D03 AlCu<sub>3</sub> was studied in PBE, where its unit cell volume equals 201.2 Å³ and its number of formula units Z equals 4. Within r2SCAN, La3Ni2Zn2 (C2/m) is found to have a unit cell volume of 330.3 Å³ and a number of formula units Z of 2. ZnAg<sub>2</sub>CaF<sub>8</sub> (C2/m) was studied in r2SCAN, where its unit cell volume (24 atoms) equals 343.4 Å³. MgTiNbSn (Ama2) was studied in r2SCAN, where its unit cell volume (Z = 4) equals 304.2 Å³. Within r2SCAN, wolframite-type gallium tantalate (P2/c) is found to have a unit cell volume (12 atoms) of 127.2 Å³. Within optB86b-vdW, Al<sub>2</sub>InScN<sub>4</sub> (P2/m) is found to have a unit cell volume of 81.61 Å³, a number of atoms in the cell of 8 and a volume per atom of 10.20 Å³. Al<sub>3</sub>Sc<sub>4</sub>N<sub>7</sub> (C2/m) was studied in PET-OMat-S (machine-learned potential), where its unit cell volume (Z = 2) equals 288.4 Å³. Within r²SCAN+rVV10, C<sub>18</sub>H<sub>20</sub>CuN<sub>2</sub>O<sub>4</sub> (P-1) is found to have a unit cell volume (45 atoms) of 388.4 Å³. Within PBEsol, Nb2MoCu (P4/mmm) is found to have a unit cell volume (Z = 1) of 62.06 Å³ and a volume per atom of 15.51 Å³. Cd3ZnS3Se (R3m) was studied in r2SCAN, where its unit cell volume (hexagonal axes) equals 590.7 Å³ and its number of formula units Z equals 3. Within PET-MAD-S 1.6 (machine-learned potential), IrSi (iridium monosilicide) (P2<sub>1</sub>3) is found to have a unit cell volume of 106.7 Å³ and a number of formula units Z of 4. CaBe2Ge2 (P4/nmm) was studied in PBE, where its unit cell volume (Z = 2) equals 160.3 Å³ and its volume per atom equals 16.03 Å³. Within r²SCAN+U, Sm<sub>2</sub>CuO<sub>4</sub> (samarium cuprate) (Cmce) is found to have a unit cell volume (28 atoms) of 368.8 Å³. Au<sub>3</sub>InSr<sub>2</sub>Ge<sub>4</sub> (P-4m2) was studied in r2SCAN, where its unit cell volume equals 221.3 Å³ and its number of atoms in the cell equals 10. ThCs<sub>2</sub>I<sub>6</sub> (Fm-3m) was studied in r²SCAN+rVV10, where its unit cell volume (Z = 4) equals 1704 Å³. Within r²SCAN+SOC, Al<sub>2</sub>InP<sub>2</sub>Sb (Cm) is found to have a unit cell volume of 297.9 Å³ and a number of formula units Z of 2. Within r2SCAN, Sc<sub>2</sub>Rb<sub>2</sub>Sb<sub>2</sub>S (I4/mmm) is found to have a unit cell volume of 453.0 Å³, a number of formula units Z of 2 and a volume per atom of 32.36 Å³. Within HSE06, InTlK<sub>2</sub>Sb<sub>2</sub> (Cm) is found to have a unit cell volume of 450.3 Å³, a number of formula units Z of 2 and a volume per atom of 37.52 Å³. GeSiO<sub>4</sub> (I-4m2) was studied in rigid-ion Morse (force field), where its unit cell volume (12 atoms) equals 114.9 Å³. Ta2VN3 (P-6) was studied in PET-OMat-S (machine-learned potential), where its unit cell volume equals 65.02 Å³, its number of atoms in the cell equals 6 and its volume per atom equals 10.84 Å³. Within r2SCAN, PtFe<sub>5</sub> (Cmmm) is found to have a unit cell volume of 151.1 Å³ and a number of atoms in the cell of 12. Within r²SCAN+rVV10, SnO (tin monoxide) (P31c) is found to have a unit cell volume (16 atoms) of 302.4 Å³. Within HSE06, ZnHfO3 (R-3c) is found to have a unit cell volume (hexagonal axes, Z = 6) of 355.8 Å³. Within GFN1-xTB (tight binding), Al<sub>2</sub>GaAs<sub>3</sub> (I-4m2) is found to have a unit cell volume of 269.3 Å³ and a number of atoms in the cell of 12. Al<sub>4</sub>NiPtIr<sub>2</sub> (Pm) was studied in PET-OMat-S (machine-learned potential), where its unit cell volume equals 111.5 Å³ and its number of formula units Z equals 1. Cs12Ag6Bi5AuCl36 (C2/m) was studied in HSEsol, where its unit cell volume (120 atoms) equals 3648 Å³. Within MACE-MPA-0 (machine-learned potential), Cd<sub>3</sub>HgS<sub>2</sub>Se<sub>2</sub> (P3m1) is found to have a unit cell volume of 227.6 Å³ and a number of formula units Z of 1. Within r2SCAN, Li<sub>2</sub>O (lithium oxide) (Cmcm) is found to have a unit cell volume of 304.2 Å³, a number of formula units Z of 12 and a volume per atom of 8.450 Å³. Within MACE-MPA-0 (machine-learned potential), VZr<sub>8</sub> (I4/mmm) (remark: not the ground state) is found to have a unit cell volume of 401.7 Å³ and a number of atoms in the cell of 18. Within r²SCAN+D4, Ac2SeS2 (P-3m1) is found to have a unit cell volume (5 atoms) of 152.0 Å³. Within MACE-MPA-0+D3(BJ) (machine-learned potential), LiKS<sub>2</sub> (P6<sub>3</sub>/mmc) is found to have a unit cell volume of 176.5 Å³, a number of formula units Z of 2 and a volume per atom of 22.06 Å³. TaTiSrKN<sub>4</sub> (P4/nmm) was studied in r2SCAN, where its unit cell volume (Z = 2) equals 253.6 Å³ and its volume per atom equals 15.85 Å³.